DFT results

[GGA-PBEsol] ordered TaGe₀.₅Si₁.₅ [Cm, no. 8]: lowest optical phonon frequency at Γ (imaginary shown as negative) = 135.7 cm⁻¹, EPC constant λ = 0.277, mean free path of electrons at 300 K = 13.49 nm
[GGA-PBEsol] KZn₂BSe₃Cl₂ [R32, no. 155]: lowest optical phonon frequency at Γ (imaginary shown as negative) = -42.41 cm⁻¹, average high-frequency dielectric constant = 4.564, n_avg (long-wavelength limit, mean over directions) = 2.136, optical birefringence (extraordinary minus ordinary) = -0.389
[HSE06+D3(BJ)] 1T-titanium disulfide, under uniaxial strain of +1% in the [112̄0] direction: lowest optical phonon frequency at Γ (imaginary shown as negative) = 149.2 cm⁻¹
[HSE06 hybrid DFT] NbNS [Immm]: lowest optical phonon frequency at Γ (imaginary shown as negative) = 139.5 cm⁻¹
[GGA-PBEsol] V5Cr [Cmmm]: lowest optical phonon frequency at Γ (imaginary shown as negative) = 168.0 cm⁻¹
[HSE06 hybrid DFT] ordered Ba₂Zn₀.₅Cd₀.₅ [Cmmm, no. 65], -4.5% equibiaxial strain in (001): lowest optical phonon frequency at Γ (imaginary shown as negative) = 15.15 cm⁻¹
[HSE06 hybrid DFT] YTiPdCu [F4̄3m, no. 216]: lowest optical phonon frequency at Γ (imaginary shown as negative) = 77.37 cm⁻¹
[GGA-PBEsol] Ti2PtIn [P4/mmm]: lowest optical phonon frequency at Γ (imaginary shown as negative) = 67.59 cm⁻¹